Simulation summary

| Compound | Symmetry | System | Functional | Result |
|---|---|---|---|---|
| Hf1 Ni2 Si2 | I4/mmm, tetragonal | Pd-on-Si substitution (Pd(Si)), 5.56% Pd doping | rev-vdW-DF2 | density of states within about 0.4 eV of the Fermi energy 0.580 states/eV per atom |
| marcasite-type RuP2 | Pnnm | - | r2SCAN with spin–orbit coupling | valence-band spin splitting 0.00 meV; valence-band spin-splitting constant 0.00 eV Å; conduction band spin-splitting energy 0.00 meV; coefficient α of the linear-in-k spin splitting in the conduction band 0.00 eV Å |
| ScCoPdZn | F-43m | - | r²SCAN | volume per atom 15 A^3/atom |
| NiPt2 | Immm | - | r²SCAN | optical absorption per unit volume of a small spherical particle in water between 400 and 700 nm 14 μm²/μm³; optical absorption per unit volume of a small spherical particle in water between 700 and 1350 nm 3.0 μm²/μm³ |
| Br5 Cu1 Fr2 | P4/mmm, tetragonal | - | LAK | density of states within about 0.2 eV of the Fermi energy 0.511 states/eV per atom |
| Cu5Sn4Sb2 | P-3m1 | - | r²SCAN | E_f 0.0 eV atom⁻¹ |
| Al1 Co2 Ni1 Pt1 Si1 | I212121, orthorhombic | - | r²SCAN | density of states within about 0.4 eV of the Fermi energy 0.836 states/eV per atom; Γ-point frequency of the computational cell's topmost phonon branch 431.4 1/cm |
| hexagonal BN(0001) on a hexagonal KSnAs(10-10) substrate | - | - | r2SCAN+rVV10 with HSE06 band edges | ΔEv (film relative to the substrate) -3.74 eV; ΔEc (film relative to the substrate) 0.91 eV |